| formula | space group | functional | result |
|---|---|---|---|
| NiTe$_5$ | Cmmm, No. 65 | r2SCAN meta-GGA | unit-cell volume 370.5 Å³; number of formula units Z 2 |
| TlMoF4 | Immm | r2SCAN meta-GGA | unit-cell volume (24 atoms) 402.7 Å³ |
| PtAgRu$_6$ | P4/mmm, No. 123 | r²SCAN+SOC | unit-cell volume 112.8 Å³; number of atoms in the cell 8 |
| Ba$_3$(AsO$_4$)$_2$ | R$\bar{3}$m, No. 166 | r2SCAN meta-GGA | unit-cell volume (hexagonal axes, 39 atoms) 616.6 Å³ |
| Ba$_3$ScAs$_3$ | P2$_1$/c, No. 14 | r²SCAN+rVV10 | unit-cell volume (28 atoms) 972.4 Å³ |
| ScHfMn$_4$ | F$\bar{4}$3m, No. 216 | DFT (PBEsol) | unit-cell volume (24 atoms) 324.8 Å³ |
| Y2ScInN4 | Fmmm | DFT (PBEsol) | unit-cell volume 839.6 Å³; number of formula units Z 8 |
| ScNb$_2$O$_6$ | P2$_1$/c, No. 14 | MACE-MPA-0 (machine-learned potential) | unit-cell volume (18 atoms) 223.0 Å³ |
| TaRhZn2 | P4mm | vdW-DF2 | unit-cell volume (4 atoms) 66.71 Å³ |
| Ca2CdZnSe2S2 | C2 | vdW-DF | unit-cell volume 490.0 Å³; number of atoms in the cell 16 |
| NaLi$_2$In$_4$Rh$_5$F$_{30}$ | P$\bar{3}$, No. 147 | r2SCAN meta-GGA | unit-cell volume (Z = 1) 533.0 Å³ |
| Ba4Mg3Cd | Im-3m | HSE06 hybrid DFT | unit-cell volume 661.5 Å³; number of formula units Z 2 |
| HfTiAg$_2$ | Cmm2, No. 35 | r²SCAN+SOC | unit-cell volume 144.5 Å³; number of formula units Z 2 |
| Rb$_2$NaIrCl$_6$ | I4/m, No. 87 | DFT-LDA | unit-cell volume (20 atoms) 477.4 Å³ |
| Ag2ZnSiO4 | Pc | HSE06 hybrid DFT | unit-cell volume 211.0 Å³; number of formula units Z 2 |
| PdPt$_2$Te$_6$ | P$\bar{3}$1m, No. 162 | r²SCAN+rVV10 | unit-cell volume 223.6 Å³; number of atoms in the cell 9; volume per atom 24.84 Å³ |